Computed values

With PET-OMAD-S (machine-learned potential), we obtain for α-Mg a unit cell volume of 44.82 Å³ and a number of atoms in the cell of 2.